DFT results

DFT-r2SCAN gives the neutral Pt vacancy (site 3 of 4) in ZrTi3Pt4Si4 (zirconium titanium platinum silicide) (Pm) (24-site supercell) a mean outward shift of the defect site's first shell of neighbours of -0.099 Å and a largest shift of a host atom of 0.109 Å.